Computed values

Compound; Symmetry; Method; Remark; Magnetic moment [μB/formula unit]
TeSe; P3₁21; r²SCAN+rVV10; -; 0.00
SmInS₃; Pnma; r2SCAN; 4f moments left out; 0.00
Li₂ScUS₄; P2/m; r2SCAN; -; 3.00
BaCd(SO4)2; P321; HSE06; -; 0.00
CsTiTeSe; Cc; PBE0; another spin order may be lower; 1.0
TiV3O6; R3; r2SCAN; other calculations of this phase find no net moment; 1.51
RbCd₄As₃; R-3m; r²SCAN+rVV10; -; 0.00
MgTa₂B₆; P6/mmm; PBE; -; 0.00
RuO2; P42/mnm; BLYP; -; 0.00
HgNi7Al16O32; Cm; r²SCAN+U; -; 2.00
Hf2TiSi5As; Pmmn; r2SCAN; -; 0.00
Zr2Fe3Ga; P63/mmc; r2SCAN; -; 0.00
Nd₂Fe₁₅Co₂; R-3m; r2SCAN; 4f moments left out; 42.08
FeCo₈; I4/mmm; optPBE-vdW; -; 15.27
CaMgGaP₂; R-3m; r²SCAN+rVV10; -; 0.00
Mg6SnO8; P4332; HSE06; -; 0.00